First-principles data

1. K2CaZnF6 (P4/mmm, no. 123): GGA-PBEsol conventional cell volume (Z = 1) 153.4 Å³, volume per atom 15.34 Å³
2. Nb3CON (Imm2, no. 44): optPBE-vdW unit cell volume 286.1 Å³, number of atoms in the cell 24, volume per atom 11.92 Å³
3. Cs2MnBr6 (Fm-3m, no. 225): HSE unit-cell volume 1305 Å³, number of atoms in the cell 36
4. FeCoNi6 (Fm-3m, no. 225): GGA-PBEsol unit cell volume (Z = 4) 336.1 Å³
5. Cs2Cu2GeTe4 (Ibam): r²SCAN volume of the conventional unit cell 1215 Å³, number of formula units Z 4
6. LaYTe2 (R3m, no. 160): r2SCAN+rVV10 unit cell volume (hexagonal axes) 378.1 Å³, number of formula units Z 3
7. GeBiGaSe4 (I-4m2): GGA-PBE unit-cell volume (14 atoms) 356.3 Å³, volume per atom 25.45 Å³
8. ScMnC2 (P4/nmm): GGA-PBEsol unit cell volume (8 atoms) 80.41 Å³, volume per atom 10.05 Å³
9. Cu2FeF6 (P21/c, no. 14): r2SCAN+U unit-cell volume (18 atoms) 220.1 Å³
10. C24H15F6O8PTe8 (P-1): r2SCAN+D3(BJ) conventional cell volume (62 atoms) 815.0 Å³
11. Na2FeSiSe4 (I-4, no. 82): r²SCAN cell volume 414.4 Å³, number of atoms in the cell 16
12. silica (I-4, no. 82): CHGNet 0.3.0 (machine-learned potential) unit-cell volume 396.8 Å³, number of formula units Z 8
13. CsNiZnP4 (I-4m2, no. 119): r²SCAN volume of the conventional unit cell (14 atoms) 274.0 Å³
14. KInO2 (Fd-3m): r²SCAN cell volume V 910.1 Å³, number of formula units Z 16
15. Fe3As (Pm-3n, no. 223): SevenNet-0 (machine-learned potential) unit cell volume 98.26 Å³, number of atoms in the cell 8
16. W6Mo (Fmmm, no. 69): GGA-PBEsol volume of the unit cell 437.5 Å³, number of formula units Z 4
17. silver bifluoride (P63/mmc, no. 194): Hartree-Fock conventional cell volume 126.8 Å³, number of atoms in the cell 8, volume per atom 15.85 Å³
18. Ba3PdAs4 (Immm): BEEF-vdW unit cell volume (Z = 2) 505.4 Å³
19. C7H4F2O2 (P21/c): r2SCAN+rVV10 cell volume 592.2 Å³, number of atoms in the cell 60
20. CaPt3Au2 (P6/mmm): r²SCAN unit cell volume (6 atoms) 114.3 Å³, volume per atom 19.05 Å³
21. A15 Mo3Si (Pm-3n): WC unit cell volume (8 atoms) 115.6 Å³
22. Na2TaNbO6 (R3): r²SCAN unit-cell volume (hexagonal axes, 30 atoms) 356.4 Å³, volume per atom 11.88 Å³
23. SrPb3S4 (Cmmm): r2SCAN+rVV10 conventional cell volume (16 atoms) 424.6 Å³, volume per atom 26.54 Å³
24. Ru2Ni3Al2Si3 (Amm2, no. 38): GGA-PBEsol volume of the unit cell 235.5 Å³, number of atoms in the cell 20, volume per atom 11.77 Å³
25. Zr2HgAl (P4/mmm, no. 123): BEEF-vdW unit-cell volume 82.22 Å³, number of atoms in the cell 4
26. gallium monoxide (Imm2, no. 44): vdW-DF2 unit cell volume (Z = 4) 134.9 Å³, volume per atom 16.86 Å³
27. AlH3SiCO3 (R-3, no. 148): r2SCAN+D4 volume of the conventional unit cell (hexagonal axes, Z = 6) 566.5 Å³
28. LaPtAlSi2 (I4mm, no. 107): r2SCAN+D3(BJ)-ATM unit cell volume (Z = 2) 188.5 Å³, volume per atom 18.85 Å³
29. Cu5ZnRuV6O23 (P21): r2SCAN+U+rVV10 conventional cell volume 828.7 Å³, number of atoms in the cell 72
30. LiBiI4 (P2/m, no. 10): r2SCAN+D4 conventional cell volume 229.6 Å³, number of formula units Z 1
31. TiNbCAl (R3m, no. 160): GGA-PBEsol cell volume (hexagonal axes) 168.5 Å³, number of formula units Z 3
32. RbFeS2 (C2/c, no. 15): r²SCAN unit cell volume 433.8 Å³, number of atoms in the cell 16